With PBEsol+DMFT, we obtain for ordered ZrTa₁.₅Nb₀.₅N (P4mm, no. 99) a Sommerfeld parameter γ of 5.376 mJ/(mol K²).

Calculations on a (100) film of Pt2Pd2Sn (about 9 Å thick ({100} on the underlying tetragonal axes), with Ni for the outermost Pd) with PBEsol+DMFT yield a Sommerfeld parameter γ of 24.730 mJ/(mol K²).

Calculations on Hf₃FeIr₂ (P4/mmm, no. 123) (on the lattice of Hf3FeCo2) with PBEsol+DMFT yield a Sommerfeld parameter γ of 17.796 mJ/(mol K²).

Calculations on SrTiPt₂Ga (I4̄m2, no. 119) with PBEsol+DMFT yield a Sommerfeld parameter γ of 15.545 mJ/(mol K²).